Crystal; Symmetry; System; Functional; Remark; Result
trigonal PbCdTe₂; P3m1; -; rVV10; doubtful: the cell is unstable against strain in DFT; "elastic tensor component C11 36.54 GPa; elastic tensor component C12 28.16 GPa; elastic tensor component C13 14.63 GPa; elastic tensor component C33 55.71 GPa; elastic tensor component C44 -1.62 GPa"
SeF6; Im-3m; at 6 GPa; r²SCAN+D3(BJ); -; "elastic tensor component C11 163.9 GPa; elastic tensor component C12 12.94 GPa; elastic tensor component C44 -6.84 GPa"
orthorhombic KCN; Pmmn; -; PBE+D3; in the model cell's axes, which needn't be the real crystal's; "elastic tensor component C11 27.6 GPa; elastic tensor component C12 3.4 GPa; elastic tensor component C13 20.3 GPa; elastic tensor component C33 41.1 GPa; elastic tensor component C44 2.2 GPa; elastic tensor component C66 4.0 GPa"
tetragonal K₂MgSiTe₄; I-4; -; r2SCAN; doubtful: the cell is unstable against strain in DFT; "elastic tensor component C11 45.24 GPa; elastic tensor component C12 15.32 GPa; elastic tensor component C13 14.08 GPa; elastic tensor component C33 18.09 GPa; elastic tensor component C44 8.94 GPa"